First-principles data

formula, space group, method, remark, result
MgHg2STeSe, P1, HISS, -, unit cell volume (Z = 1) 171.4 Å³; volume per atom 28.56 Å³
Zr2IrRuNi2Si4, C222, PET-OMat-S (machine-learned potential), -, volume of the conventional unit cell 294.7 Å³; number of formula units Z 2
lanthanum titanium scandium oxide La3TiSc2O9, Cmmm, PBEsol, -, volume of the conventional unit cell 384.5 Å³; number of atoms in the cell 30
Mg2Cd2CaZnSe6, Cm, r2SCAN+D3(BJ)-ATM, -, unit cell volume 660.4 Å³; number of atoms in the cell 24
Ta3Nb, Cmmm, PBE, -, cell volume V 146.1 Å³; number of atoms in the cell 8
yttrium silicide Y5Si4, P21/c, r2SCAN, -, volume of the conventional unit cell (18 atoms) 421.7 Å³; volume per atom 23.43 Å³
vanadium cobalt nickel silicide VCoNiSi6, I4mm, MACE-MPA-0 (machine-learned potential), -, volume of the conventional unit cell (Z = 2) 249.6 Å³
Ta2Ru4NiPt, P4/mmm, SevenNet-0 (machine-learned potential), -, volume of the conventional unit cell 117.7 Å³; number of formula units Z 1
Au3Pd2, Immm, PBEsol, -, volume of the conventional unit cell 159.6 Å³; number of atoms in the cell 10
erbium rhodium platinum boride ErRh2PtB, P4/mmm, r2SCAN, -, unit cell volume 74.16 Å³; number of atoms in the cell 5; volume per atom 14.83 Å³
titanium palladium silicide Ti2PdSi2, P4/mbm, LDA, -, unit cell volume 142.0 Å³; number of formula units Z 2; volume per atom 14.20 Å³
SrLa2CuAg5 intermetallic, Amm2, PBEsol, -, cell volume V 424.8 Å³; number of formula units Z 2
zinc blende SiGe, F-43m, r2SCAN, -, unit cell volume 170.4 Å³; number of formula units Z 4
delafossite copper gallium oxide, R-3m, LDA, -, cell volume V (hexagonal axes) 129.3 Å³; number of atoms in the cell 12
Hf2(CN2)N2, Immm, r2SCAN+rVV10, -, volume of the conventional unit cell (14 atoms) 204.7 Å³; volume per atom 14.62 Å³
Tl8Se7, Fm-3m, r2SCAN, -, cell volume V (Z = 4) 1768 Å³; volume per atom 29.47 Å³
francium sodium bromide Fr2Na3Br5, C2/m, PBEsol, -, cell volume V 701.7 Å³; number of atoms in the cell 20
Y2ScPt2, R-3, r2SCAN, -, cell volume (hexagonal axes) 1035 Å³; number of atoms in the cell 45; volume per atom 23.00 Å³
Ba3Pd2 intermetallic, R-3m, r2SCAN, -, "volume of the conventional unit cell (hexagonal axes, 15 atoms) 625.6 Å³"
magnesium tin antimonide MgSn2Sb2, R-3m, HSE06, -, unit cell volume (hexagonal axes) 424.5 Å³; number of atoms in the cell 15
calcium mercury arsenide CaHgAs, P-1, r2SCAN, -, volume of the conventional unit cell (6 atoms) 154.2 Å³; volume per atom 25.70 Å³
pyrochlore lanthanum hafnate, -, r2SCAN, -, conventional cell volume 1251 Å³; number of atoms in the cell 88
PbSnSSe, R3m, PBEsol, -, unit cell volume (hexagonal axes) 310.2 Å³; number of formula units Z 3
Sc2Mg2Pd intermetallic, I4/mmm, r2SCAN, -, unit cell volume 211.2 Å³; number of atoms in the cell 10
Ag2CuIn2 intermetallic, I4/mmm, HISS, -, unit cell volume 191.8 Å³; number of formula units Z 2
B2 MgPd, -, PET-OMat-S (machine-learned potential), -, conventional cell volume 32.34 Å³; number of atoms in the cell 2
MgGa2SeS2Te, P1, PBEsol, -, volume of the conventional unit cell (Z = 1) 174.5 Å³
NaInH4, I41/a, r2SCAN, -, unit cell volume 318.7 Å³; number of atoms in the cell 24
potassium copper cobalt fluoride KCuCoF7, Pc, r2SCAN+U, -, unit-cell volume 259.2 Å³; number of formula units Z 2; volume per atom 12.96 Å³
hafnium tantalum carbide Hf3Ta5C5, Cm, MACE-MPA-0 (machine-learned potential), -, cell volume 357.5 Å³; number of atoms in the cell 26
SnCd4Se4Te, R3m, r2SCAN+rVV10, doubtful: two programs disagree under rVV10, cell volume V (hexagonal axes) 728.2 Å³; number of formula units Z 3
Fe2SbSe, P-6m2, PBEsol, -, unit cell volume 62.38 Å³; number of formula units Z 1